Simulation summary

Within r²SCAN+U, the strontium cerium titanium oxide Sr3CeTi4O12 (space group Pm, monoclinic) is found to have a plasma frequency ωp of 2.14 eV, a r.m.s. Fermi speed of 3.77 ×10⁵ m/s, a product of resistivity and mean free path of 40.9 ×10⁻¹⁶ Ω m², a lowest Drude plasma frequency of 2.04 eV, a maximum Drude plasma frequency of 2.29 eV and a best-axis ρλ of 37.5 ×10⁻¹⁶ Ω m².
antiperovskite Y3SnC was studied in r²SCAN, where its plasma frequency ωp equals 3.15 eV, its r.m.s. Fermi speed equals 4.49 ×10⁵ m/s and its product of resistivity and mean free path equals 22.6 ×10⁻¹⁶ Ω m².
the strontium copper titanium oxide Sr4CuTi3O12 (space group Im-3m, cubic) was studied in r²SCAN, where its plasma frequency ωp equals 1.93 eV, its r.m.s. Fermi speed equals 2.36 ×10⁵ m/s, its product of resistivity and mean free path equals 38.0 ×10⁻¹⁶ Ω m² and its transport spin polarization equals 65 %.
Within r²SCAN, the Ca-Pd-Au-Sn compound Ca2Pd3AuSn4 (space group P-4m2, tetragonal) is found to have a plasma frequency ωp of 5.15 eV, a r.m.s. Fermi speed of 7.36 ×10⁵ m/s, a product of resistivity and mean free path of 14.1 ×10⁻¹⁶ Ω m², a lowest Drude plasma frequency of 3.72 eV, a maximum Drude plasma frequency of 5.73 eV and a best-axis ρλ of 11.1 ×10⁻¹⁶ Ω m².